DFT results

RPA+ on r2SCAN's orbitals gives He<sub>i</sub> diffusion in corundum Al<sub>2</sub>O<sub>3</sub> (neutral) (remark: this method missed its lab check) a migration barrier (in all three dimensions) of 2.39 eV.
r²SCAN gives NaCu<sub>6</sub>Se<sub>4</sub> (space group R-3m) an absorption of a small sphere in water (400 to 700 nm) of 9.5 μm²/μm³ and an absorption of a small sphere in water (700 to 1350 nm) of 9.5 μm²/μm³.
r2SCAN+U predicts that FeTi2O5 (space group C2/c) has a mean electron mass of 3.70 m_e.
r²SCAN gives the (100) surface of cubic perovskite CsCdF3 (space group Pm-3m) (ending in CsF over CdF2, from the bulk band edges) a surface electron affinity of 1.79 eV.
r2SCAN+rVV10 with HSE06 band edges predicts that PZT 50/50 (110) (I4mm) [perovskite (100)] with a nickel subsulfide (10-11) (R32) overlayer (remark: this method failed a lab check: a barrier's change between two metals on one substrate) has a hole barrier of 2.07 eV.
GLLB-SC predicts that SrPH (space group R3m) has a hole mass (harmonic mean over directions) of 0.422 m_e.
r2SCAN+rVV10 gives amorphous Si21Te49Se30 (remark: a learned potential made the glass; this method failed its lab check; its conductivities tend to be low) a Allen-Feldman thermal conductivity at 300 K of 0.117 W/(m K) and a thermal diffusivity at 300 K of 0.103 mm²/s.
r2SCAN+rVV10 predicts that Mn5GePo3 (space group P4/nmm) has a net moment of 0.00 μB/atom.